crystal; space group; method; remark; result
Ca2BiVO6; No. 36; r2SCAN meta-GGA; signs depend on the cell's orientation; "r13 2.23 pm/V; r23 1.69 pm/V; r33 -1.24 pm/V; r42 1.09 pm/V; r51 0.60 pm/V"
SrAu2GeS4; I222; r2SCAN and r2SCAN+rVV10; signs depend on the cell's orientation; "r41 3.98 pm/V; r52 1.24 pm/V; r63 0.81 pm/V"
BaNbO2N; No. 99; r2SCAN meta-GGA; signs depend on the cell's orientation; "r51 -18.0 pm/V; r13 -6.46 pm/V; r33 -4.88 pm/V"
Li3NbO4 (lithium orthoniobate); No. 31; r2SCAN meta-GGA; signs depend on the cell's orientation; "r33 1.18 pm/V; r13 0.65 pm/V; r51 0.49 pm/V; r42 0.41 pm/V; r23 0.23 pm/V"
Zn3TeSe2; No. 9; r2SCAN and r2SCAN+rVV10; signs depend on the cell's orientation; "r51 -1.53 pm/V; r13 -1.50 pm/V; r31 0.02 pm/V; r53 0.00 pm/V"
ordered Ge0.125Si0.875O2; No. 152; r2SCAN meta-GGA; signs depend on the cell's orientation; "r11 -0.38 pm/V; r41 -0.11 pm/V"
GaP3O9 (gallium metaphosphate); No. 9; r2SCAN meta-GGA; signs depend on the cell's orientation; "r23 0.57 pm/V; r42 0.38 pm/V; r21 0.29 pm/V; r11 0.29 pm/V; r33 -0.11 pm/V; r51 -0.11 pm/V"